Simulation summary

Ni3Au (#225) by PBEsol -> conventional cell volume (16 atoms) 194.2 Å³, volume per atom 12.14 Å³
rock salt CaO (#225) by AM05 -> volume of the conventional unit cell 109.0 Å³, number of atoms in the cell 8